First-principles data

InGaN2 (P3m1) by PET-OMAD-S (machine-learned potential) => elastic constant C44 55.38 GPa, Poisson's ratio (Hill average) 0.307, Vickers hardness (empirical estimate) 10.05 GPa, longitudinal speed of sound in a polycrystal 6.033 km/s, transverse speed of sound in a polycrystal 3.184 km/s, elastic Debye temperature 445.8 K
CdInGaTe4 (I-4) by PET-OMAD-S (machine-learned potential) => elastic constant C44 21.51 GPa, highest zone-centre vibration of the computed cell 208.4 cm⁻¹, energy of mixing from CdIn2Te4 and CdGa2Te4 in the I-4 structure -4.028 meV/atom, Poisson's ratio (Hill average) 0.244, longitudinal speed of sound in a polycrystal 2.894 km/s, transverse speed of sound in a polycrystal 1.683 km/s
OsAl2 (I4/mmm) by PBEsol => elastic constant C44 194.7 GPa, Poisson's ratio (Hill average) 0.202, longitudinal speed of sound in a polycrystal 6.409 km/s, transverse speed of sound in a polycrystal 3.915 km/s, elastic Debye temperature 536.8 K
Ga2PAs (R-3m), on the lattice of Al2PAs by GFN1-xTB (tight binding) => elastic constant C44 60.66 GPa, Poisson's ratio (Hill average) 0.358, longitudinal speed of sound in a polycrystal 5.385 km/s, transverse speed of sound in a polycrystal 2.530 km/s, elastic Debye temperature 331.1 K